Computed values

Mg2In2Bi3 (P-1) was studied in r2SCAN+rVV10, where its field gradient Vzz (Mg) equals -0.79 ×10²¹ V/m², its field gradient's asymmetry (Mg) equals 0.29, its quadrupole coupling size (Mg) equals 3.80 MHz, its highest NQR line (Mg) equals 1.12 MHz, its field gradient Vzz (In) equals -8.08 ×10²¹ V/m² and its field gradient's asymmetry (In) equals 1.
Within r2SCAN, Mg4Pd3Cu (R-3m) is found to have a field gradient Vzz (Cu) of 0.32 ×10²¹ V/m², a field gradient's asymmetry (Cu) of 0.00, a quadrupole coupling size (Cu) of 1.69 MHz and a highest NQR line (Cu) of 0.844 MHz.